Calculated properties

| Formula | Space group | System | Functional | Remark | Result |
|---|---|---|---|---|---|
| Nb3Be3Ga2 | Cmcm, No. 63 | - | r2SCAN | - | field gradient Vzz (Ga) -5.61 ×10²¹ V/m²; field gradient's asymmetry (Ga) 0.71; quadrupole coupling size (Ga) 23.2 MHz; highest NQR line (Ga) 12.5 MHz |
| La4Ir2Pd | C2/m, No. 12 | - | r2SCAN | - | colour CIELAB (L*) 70; colour CIELAB (a*) 6; colour CIELAB (b*) 2; colour CIELAB (C*) 7 |
| Y3IrO | Cmcm | interstitial N | r2SCAN | with one O atom pushed out of its site | volume that one added N atom takes up 8.5 Å³ |
| La2Ni3SnGe4 | P-4m2, No. 115 | - | HSE06 | - | calculated band gap 0.00 eV |
| Ta3Nb3Ir22 | R3, No. 146 | - | r2SCAN | - | volume 14.8 Å³/atom |
| ZrPd6Pt | P4/mmm, No. 123 | - | r2SCAN | - | states at Fermi level with spin-orbit coupling 0.85 per eV per atom |
| Y2Co2B2CN | P4mm, No. 99 | - | r2SCAN | - | mean field temperature 283 K; Curie Weiss temperature 211 K; magnon bandwidth 496 meV |
| Mg2PdBi | Pmma, No. 51 | - | r2SCAN | - | width of hyperbolic range 0.00 eV; mean interband ε2 from 800 to 2500 nm 39 |